formula  symmetry  functional  remark  Pugh's ratio B/G  compressional wave velocity [km/s]  shear wave velocity [km/s]  average sound velocity [km/s]  Debye temperature [K]  amorphous limit of the lattice thermal conductivity [W m-1 K-1]
Hf3ZrSb2P2  P3m1  r²SCAN  metallic, and in good metals electrons carry most of the heat  1.68  4.93  2.84  3.15  342  0.78
V5Al2  C2/m  r²SCAN  metallic, and in good metals electrons carry most of the heat  1.74  6.73  3.84  4.26  525  1.4
BaAlSi4O3N5  Cmc2_1  r²SCAN  -  1.82  8.44  4.75  5.28  671  1.8
Ca3Tl  Fm-3m  r²SCAN  metallic, and in good metals electrons carry most of the heat  1.86  3.15  1.76  1.96  183  0.36